First-principles data

At the LDA level, Cd$_{3}$MnS$_{3}$Se (No. 38) shows a harmonic average of the effective mass of holes over crystal directions of 0.316 m0 and a largest single-site spin moment (m$_{max}$) of 4.485 Bohr magnetons. According to r2SCAN+rVV10, KIBr (No. 12) has a smallest iodine–iodine separation d$_{min}$ of 2.78 Å, a shortest I–Br bond length of 3.18 Å and a shortest K–Br bond length of 3.24 Å. At the r2SCAN level, MgAg$_{5}$Ga$_{2}$ (No. 139) shows an absorption cross section per particle volume (C$_{abs}$/V) for a small sphere immersed in water, 400 to 700 nm of 20 μm²/μm³ and an absorption cross section per particle volume (C$_{abs}$/V) for a small sphere immersed in water, 700 to 1350 nm of 1.5 μm²/μm³. At the r2SCAN level, Ti2FePd9 (P4/mmm) shows a maximum on-site magnetic moment of 3.64 Bohr magnetons, a magnetisation μ$_{0M}$ of 0.00 T, an abs((N_↑ − N_↓)/(N_↑ + N_↓)) at E$_{F}$ of 0.00 % and a FM stabilisation energy against the most favourable competing order of -42 meV per magnetic atom. At the r2SCAN level, Y$_{6}$As$_{2}$P$_{3}$Se (No. 12) shows a bulk modulus B of 87 GPa. At the r2SCAN level, the (0001) surface of Zr6FeZn2 (P-62m) (ending in Zr3Zn2 over Zr3Fe) shows a work function of 3.33 eV. According to r2SCAN+U shifted to the HSE06 gap, CrZrF$_{6}$ (No. 139) has an ordinary index n$_{o}$ at 589 nm (E ⊥ c) of 1.44 and a real part of the refractive index for E ∥ c at 589 nm of 1.46. According to r2SCAN, L21 Au$_{2}$TiIn has an elastic tensor component C$_{11}$ of 143 GPa, an elastic tensor component C$_{12}$ of 128 GPa and an elastic tensor component C$_{44}$ of 62.6 GPa. At the r2SCAN level, Pd$_{5}$ZnAl$_{4}$ (No. 123) shows a DOS(E$_{F}$) of 0.31 per eV per atom. At the r2SCAN level, TiCd (No. 129) shows a reflectivity (450 nm) of 52 %, a reflectivity (550 nm) of 61 %, a reflectivity (633 nm) of 56 % and a reflectivity (650 nm) of 57 %. According to GAM, Sc2GeSe4 (Fd-3m) has a formation energy of -0.91 eV per atom. At the HSE06 level, Ga3Al2Bi2Sb3 (C2) shows a harmonic average of the effective mass of holes over crystal directions of 0.063 m0 and a mixing enthalpy with respect to C2 Ga$_{3}$Al$_{2}$Sb$_{5}$ and C2 Ga$_{3}$Al$_{2}$Bi$_{5}$ of 5.967 meV atom⁻¹. According to r2SCAN, NbVMo2 (Fm-3m) has a number of 4d electrons per niobium atom in filled states of 4.3, an occupied Nb 4d band center relative to the Fermi level of -2.24 eV, a number of 3d electrons per vanadium atom in filled states of 3.8, an occupied V 3d band center relative to the Fermi level of -1.52 eV, a number of 4d electrons per molybdenum atom in filled states of 5.3 and an occupied Mo 4d band center relative to the Fermi level of -2.07 eV. At the r2SCAN+U level, La$_{2}$CoF$_{8}$ (No. 12) shows a bulk-to-shear modulus ratio of 3.50, a longitudinal sound velocity of 4.89 km/s, a shear wave velocity of 2.22 km/s, a mean sound speed of 2.51 km/s, a T$_{D}$ of 301 K and an amorphous limit of the lattice thermal conductivity of 0.84 W/(m·K). According to r2SCAN, Sc$_{4}$Ni$_{2}$InGe$_{4}$ (No. 12) has a lightness in the CIE L*a*b* color space of 75, an a* coordinate in CIELAB color space of 1, a CIELAB b* of 2 and a chroma C* of 3. At the PET-OMat-S (machine-learned potential) level, CoRuCu$_{10}$ (No. 8) shows a formation energy of 0.13 eV per atom. At the r2SCAN shifted to the HSE06 gap level, CsScO2 (I-42d) shows a photon energy hν at the 1 per micron onset of direct absorption of 6.00 eV, a calculated E$_{onset}$ − E$_{g}$ of 0.77 eV, a photon energy hν at the 10 per micron onset of direct absorption of 6.19 eV, an absorption coefficient at 589 nm from direct transitions of 0.00 per μm and an ideal solar cell efficiency for a 0.5 μm thick absorber with direct absorption only of 0.0 %. According to r2SCAN, LaPd3Ge (Imma) has a volume per atom of 20.1 Å³/atom. According to r2SCAN, BaSrBiI (No. 160) has a calculated smallest valence-to-conduction band gap at the same k-point of 1.462 eV. At the r2SCAN level, V$_{4}$Co$_{2}$N (No. 227) shows a V 3d partial density of states at the Fermi level per eV per V atom of 0.82, a Co 3d partial density of states at the Fermi level per eV per Co atom of 0.68 and a N 2p partial density of states at the Fermi level per eV per N atom of 0.033. According to r2SCAN, Zr$_{2}$NiPt (No. 11) has a plasma frequency ω$_{p}$ of 3.39 eV, a Fermi-surface rms average of v$_{F}$ of 4.20 ×10⁵ m/s, a product of resistivity and mean free path of 19.1 ×10⁻¹⁶ Ω m², a minimum plasma frequency of 3.11 eV, a largest principal plasma frequency of 3.86 eV and a ρλ product along the best axis of 15.0 ×10⁻¹⁶ Ω m². According to rSCAN, LiCa$_{2}$AlSe$_{4}$ (No. 82) has an average electron effective mass of 0.36 m0. At the r2SCAN with HSE06's shift level, a-Ge$_{0.25}$Te$_{0.66}$Se$_{0.09}$ (remark: a learned potential made the glass; this method failed a lab check: Tauc gap, between like materials) shows a calculated band gap energy by the Tauc method of 0.693 eV. According to r2SCAN, BaRu$_{2}$Al$_{9}$ (No. 191) has a DOS(E$_{F}$) of 0.39 per eV per atom. According to PBEsol, Pd5Sn7 (I4mm) (-4.5% uniaxial strain along [100], other dimensions held) has a mean density of states in a window of roughly ±0.4 eV centred on E$_{F}$ of 0.355 states/eV per atom, an E$_{strained}$ − E$_{unstrained}$ of 23.12 meV atom⁻¹ and a uniaxial stress (tension positive) of -8.399 GPa. At the r2SCAN with spin–orbit coupling level, NbP (No. 109) (remark: The undoped crystal's own electrons and holes change the coefficient by 10 μV/K or more up to 10²⁰ per cm³ at 300 K, up to 10²⁰ at 600 K and up to 10²¹ at 900 K, and the second set's often at heavier doping and lower temperature too. Those values, of which some even have their sign reversed, hang on the overlap, and on giving electrons and holes the same relaxation time. r2SCAN can close a real gap. HSE06 gives these bands no gap) shows an undoped electrical conductivity over relaxation time along the a axis at 300 K of 37 ×10¹⁸ per Ω m s, an undoped electrical conductivity over relaxation time along the a axis at 600 K of 55 ×10¹⁸ per Ω m s, an undoped electrical conductivity over relaxation time along the a axis at 900 K of 75 ×10¹⁸ per Ω m s, an intrinsic σ/τ along c at 300 K of 8.9 ×10¹⁸ per Ω m s, an intrinsic σ/τ along c at 600 K of 16 ×10¹⁸ per Ω m s and an intrinsic σ/τ along c at 900 K of 24 ×10¹⁸ per Ω m s. At the r2SCAN level, a neutral Sc-site vacancy (V$_{Sc}$) in ScSeS (No. 2) (36-atom cell) shows a mean outward NN displacement Δr around the defect of 0.020 Å and a max. displacement of host atoms of 0.318 Å. According to HSE06, BiSe$_{2}$ (No. 12) has a calculated E$_{g}$ (1L) of 1.79 eV. At the r2SCAN+SOC level, RuCu (P4mm) shows a mean density of states in a window of roughly ±0.2 eV centred on E$_{F}$ of 0.914 states/eV per atom. According to r2SCAN, CrMo3C2 (Fmm2) has a mean density of states in a window of roughly ±0.4 eV centred on E$_{F}$ of 0.669 states/eV per atom and a mixing enthalpy with respect to I4/mcm Cr$_{2}$C and I4/mcm Mo$_{2}$C of 49.43 meV atom⁻¹. At the r2SCAN level, Au$_{5}$In$_{3}$ (No. 65) shows a reflectivity (450 nm) of 76 %, a reflectivity (550 nm) of 78 %, a reflectivity (633 nm) of 80 % and a reflectivity (650 nm) of 80 %. At the optB88-vdW level, NiAs-type IrSn shows a lowest optical-branch frequency at the BZ center (negative for an imaginary mode) of 95.31 1/cm.